Task: estimate the r²SCAN with HSE06 band edges result for Zn-site Mn in AgZn3InS5 (P1) (on the 1a site, fractional coordinates 0.5, 0.94, 0.79).
Answer: zero phonon line (electron capture at charge +1) 2.06 eV, relaxation energy (electron capture at charge +1) 0.17 eV, mean phonon energy (electron capture at charge +1) 34 meV and emission peak if radiative (electron capture at charge +1) 1.88 eV